Computed values

- LaTe₃S in P4/nmm, No. 129: r2SCAN+rVV10 unit cell volume (Z = 2) 299.4 Å³, volume per atom 29.94 Å³
- Ga2PAs in P3m1: PBE unit cell volume (4 atoms) 90.37 Å³